According to HSE06, monoclinic PaCeRb$_2$Se$_4$ in P2/m has a computed band gap E$_g$ of 0.00 eV.
At the HSE06 level, rhombohedral GaCdSbTe(11-20) in R3m (6.6 Å thick film) shows a computed band gap E$_g$ of 1.18 eV.